In₂SrN₂ (P6₃/mmc, no. 194) / r2SCAN / static dielectric constant κ 17.7
bilayer with MoTeS on top of GaSe / r2SCAN+rVV10 with HSE06 band edges / Ec(MoTeS) - Ec(GaSe) -1.36 eV
PdRuW (Cmcm, no. 63) / r2SCAN (remark: metallic, and in good metals electrons carry most of the heat) / bulk/shear modulus ratio 3.00 / vl 5.23 km s⁻¹ / vt 2.51 km s⁻¹ / mean sound speed 2.83 km s⁻¹ / Debye temperature (ΘD) 344 K / amorphous limit of the lattice thermal conductivity 0.95 W/m-K
Ta₂EuS₆ (P1̄, no. 2) / r2SCAN / ΔHf -1.35 eV per atom
GeSeS (P21/c), gap: HSE06 / Meep, on r2SCAN with the gap of HSE06 / best focus (BF) difference between two pitches on the photomask 7.8 nm / dense-line contrast of the mask 99.5 %
Pt₃YB (P2₁/m, no. 11) / r2SCAN / volume-specific absorption cross-section σ_abs/V of a small sphere in H₂O (400–700 nm) 14 μm²/μm³ / volume-specific absorption cross-section σ_abs/V of a small sphere in H₂O (700–1350 nm) 4.1 μm²/μm³
ordered PbCdS₁.₅Te₀.₅ (Pm, no. 6), +1.5% uniaxial strain along [010] / r2SCAN / frequency of the lowest Γ-point optical mode (negative values denote imaginary frequencies) 23.67 1/cm / ε∞ (isotropic average) 7.760 / zero-frequency electronic refractive index (directional average) 2.786
RhMg₂Te (Cmcm, no. 63) / r2SCAN / volume per atom 21.4 Å^3/atom
monoclinic MoTe₂(001)/hexagonal Zr(101̄0) junction / r2SCAN+rVV10 / interface separation energy 1.86 J m-2 / minimum interfacial distance 2.82 Å / interfacial contact potential 0.824 eV
Ti₃Sb/a-HfSiO₄ gate stack / r2SCAN with HSE06 band edges (remark: a learned potential made the glass; doubtful) / Schottky barrier height for holes 4.871 eV
amorphous Sn34In31Al27Ga8 oxide / r2SCAN with HSE06's shift (remark: a learned potential made the glass) / refractive index n at λ = 633 nm 1.968
Al₃Zn₅La₂ (P4̄m2, no. 115), at 4.5 GPa / HSE06 / volume per atom 19.2 Å^3/atom
Al₃Au₈Ca₃ (C2/m, no. 12) / r2SCAN / electronic density of states N(EF) with SO coupling 0.35 per eV per atom
ThB₁₂ (Fm3̄m, no. 225) / r2SCAN / ε2^inter(3 eV) 8.0 / ε2^inter(5 eV) 5.9
Al₄Ga₃Zn (Pmna, no. 53) / r2SCAN / electric field gradient (EFG) Vzz at zinc nuclei 1.37 ×10²¹ V/m² / electric field gradient asymmetry η at the zinc nucleus 0.01 / unsigned quadrupole coupling constant (QCC) of Zn 4.03 MHz / highest Zn NQR frequency 1.21 MHz
Ni12GaB5 (Immm) / r2SCAN / ε2^inter(3 eV) 9.6 / ε2^inter(5 eV) 7.2
Al₇Au₄Sc₃ (C2/m, no. 12) / r2SCAN / elastic stiffness C11 190 GPa / elastic stiffness C12 73.3 GPa / elastic stiffness C13 67.8 GPa / elastic stiffness C22 203 GPa / elastic stiffness C23 95.7 GPa / elastic stiffness C33 166 GPa
SnCaBa (P6̄2m, no. 189) / r2SCAN / density of states at the Fermi energy 0.013 per eV per atom
Pt₁₄VTi (P4/mmm, no. 123) / r2SCAN / nearest-neighbour Pt–Pt distance 2.72 Å / nearest-neighbour bond length d(V–Pt) 2.72 Å / nearest-neighbour bond length d(Ti–Pt) 2.73 Å
Pd₇V (I4/mmm, no. 139) / PBEsol+DMFT / largest screened d-shell local moment in the paramagnetic phase 0.634 μ_B / maximum short-time (τ = 0) d-shell moment 1.994 μ_B / quasiparticle mass enhancement factor m*/mb 1.328
SnIn₄Mg₁₅ (P4/mmm, no. 123) / r2SCAN / modulus of rigidity (G) 23.8 GPa / E 60.9 GPa / Poisson ratio (ν) 0.28 / calculated density 3.53 g/cm³ / B 45.5 GPa / universal anisotropic index 0.00
NbZrTe₄ (C2/m, no. 12) / vdW-DF3-opt2 / calculated density 6.96 g/cm³ / ΔE vs. competing phases 42 meV/atom / density of states at the Fermi energy 0.59 per eV per atom
Ge₃₃.₃₃O₆₆.₆₇ glass, O vacancy, mean over sites / HSE06 (remark: this method failed its lab check; a learned potential made the glass) / effective correlation energy U for charge state +1 -0.67 eV / effective correlation energy U for charge state 0 3.16 eV / effective correlation energy U for charge state -1 -0.66 eV
CdAu₅Pd₆ (P2/m, no. 10) / MACE-MPA-0 (machine-learned potential) / frequency of the lowest Γ-point optical mode (negative values denote imaginary frequencies) 50.39 1/cm